BaAl2S4 (Cccm) by r²SCAN + SOC => valence-band spin splitting 0.00 meV, linear-in-k valence-band spin-splitting parameter 0.00 eV Å, conduction-electron spin splitting 0.00 meV, conduction-band spin-splitting coefficient α 0.00 eV Å
TlAgMg$_2$S$_4$ (I$\bar{4}$2m, tetragonal) by r²SCAN + SOC => valence-band spin splitting 0.00 meV, linear-in-k valence-band spin-splitting parameter 0.11 eV Å, conduction-electron spin splitting 0.00 meV, conduction-band spin-splitting coefficient α 0.07 eV Å
AgInHfS$_4$ (Imma, orthorhombic) by r²SCAN + SOC => valence-band spin splitting 0.00 meV, linear-in-k valence-band spin-splitting parameter 0.00 eV Å, conduction-electron spin splitting 0.00 meV, conduction-band spin-splitting coefficient α 0.00 eV Å
InIrBr$_6$ (C2, monoclinic) by r²SCAN + SOC => valence-band spin splitting 36 meV, conduction-electron spin splitting 8 meV, conduction-band spin-splitting coefficient α 0.05 eV Å
P2Se (C2/m) by r²SCAN + SOC => valence-band spin splitting 0.00 meV, linear-in-k valence-band spin-splitting parameter 0.00 eV Å, conduction-electron spin splitting 0.00 meV, conduction-band spin-splitting coefficient α 0.00 eV Å
PbBiO(AsO$_4$) (C2/m, monoclinic) by r²SCAN + SOC => valence-band spin splitting 0.00 meV, linear-in-k valence-band spin-splitting parameter 0.00 eV Å, conduction-electron spin splitting 0.00 meV, conduction-band spin-splitting coefficient α 0.00 eV Å
K$_2$CaCl$_6$ (C2/m, monoclinic) by r²SCAN + SOC => valence-band spin splitting 0.00 meV, linear-in-k valence-band spin-splitting parameter 0.00 eV Å, conduction-electron spin splitting 0.00 meV, conduction-band spin-splitting coefficient α 0.00 eV Å
C$_{10}$H$_{10}$Br$_2$CdN$_2$S$_2$ (Fdd2, orthorhombic) by r²SCAN + SOC => valence-band spin splitting 1 meV, conduction-electron spin splitting 0.00 meV